First-principles data

compound & symmetry & method & result \\
\hline
Hf4BN3 & Pm-3m & revTPSS & cell volume (8 atoms) 95.75 Å³ \\
ScB2N3 & P63/mcm & rev-vdW-DF2 & cell volume (12 atoms) 158.9 Å³ \\